Computed values

HSE06 predicts that Cu4Zn2Ge2S4TeSe3 (space group P1) has a cell volume V of 336.5 Å³ and a number of formula units Z of 1.

LAK gives tetragonal intermetallic PdAuZn (space group I4mm, no. 107) a unit-cell volume (6 atoms) of 98.89 Å³.

PBE predicts that hexagonal intermetallic Ti5Ga4 (space group P63/mcm, no. 193) has a volume of the conventional unit cell (Z = 2) of 291.1 Å³ and a volume per atom of 16.17 Å³.

PBEsol gives orthorhombic intermetallic MoFe (space group Cmmm, no. 65) a conventional cell volume of 52.79 Å³, a number of formula units Z of 2 and a volume per atom of 13.20 Å³.